Calculated properties

Within r²SCAN+rVV10, Ba₄Ga₂Te₂S₅ (P4/mbm) is found to have a rms displacement along one axis at 0 K (Ba) of 0.040 Å, a rms displacement along one axis at 0 K (Ga) of 0.044 Å, a rms displacement along one axis at 0 K (Te) of 0.040 Å and a rms displacement along one axis at 0 K (S) of 0.056 Å.
Within rev-vdW-DF2, ZnTl2SiP4 (I-42m) is found to have a mean electron mass of 0.04 electron masses.
Within r²SCAN+rVV10, Rb₂AgCmBr₆ (Fm3̄m) is found to have a net moment of 0.00 μB per formula unit.
Cs3KTh2Se6 (C2/m) was studied in r²SCAN+rVV10, where its energy above hull equals 14 meV/atom, its cohesive energy equals 4.50 eV/atom, its density equals 5.28 g/cm³ and its formation energy with spin-orbit coupling equals -1.815 eV/atom.
A neutral Pd vacancy (next to 12 Pd) in Pd7Al (Fm-3m) (32-atom cell, Al-rich) was studied in MACE-MPA-0 (machine-learned potential), where its defect formation energy equals 1.09 eV.
Hole carriers in BaP₃ (C2/m) was studied in r²SCAN + SOC (remark: The undoped crystal's own electrons and holes change the coefficient by 10 μV/K or more up to 10¹⁸ per cm³ at 600 K and up to 10¹⁹ at 900 K, and the second set's often at heavier doping and lower temperature too. Those values, of which some even have their sign reversed, hang on the gap, and on giving electrons and holes the same relaxation time. r2SCAN usually makes a gap too narrow. HSE06 gives these bands a gap of 1.16 eV), where its Seebeck coefficient at 900 K (doping 1e+18 per cm³) equals -123 μV/K, its Seebeck coefficient at 900 K (doping 1e+19 per cm³) equals 467 μV/K, its Seebeck coefficient at 900 K (doping 1e+20 per cm³) equals 366 μV/K and its Seebeck coefficient at 900 K (doping 1e+21 per cm³) equals 176 μV/K.
CoPt5 (Cmmm) was studied in r2SCAN, where its resistivity times mean free path along worst axis equals 9.61 ×10⁻¹⁶ Ω m² and its spin polarisation of current equals -3 %.
MnTe (P42/mnm) was studied in PBEsol+SOC (remark: not the ground state), where its net moment equals 2.49 μB per atom.
Within r2SCAN, La₄O₄S₃ (Amm2) is found to have an electron Frohlich coupling of 2.01, an electron polaron binding of 95 meV, an electron polaron mass of 0.88 m_e, a hole Frohlich coupling of 3.35, a hole polaron binding of 157 meV and a mean longitudinal polar phonon of 45 meV.
Within r²SCAN + SOC, electrons in Tl2SnO3 (Pnma) is found to have a highest power factor over relaxation time (with a coefficient of at least 100 microvolt per K, 300 K) of 19 ×10¹⁰ W/(m K² s).
SnGe₈Si₃ (Pmm2) was studied in PBEsol, where its lowest optical phonon at the zone centre (negative if imaginary) equals 46.40 cm⁻¹.
TmAgSe₂ (P2₁2₁2₁) was studied in r2SCAN, where its elastic constant (C44) equals 29.5 GPa, its elastic constant (C55) equals 29.7 GPa and its elastic constant (C66) equals 23.5 GPa.